Computed values

TPSS predicts that rhombohedral Ag2HfTeO6 (R3) has a volume of the unit cell (hexagonal axes, Z = 3) of 423.2 Å³.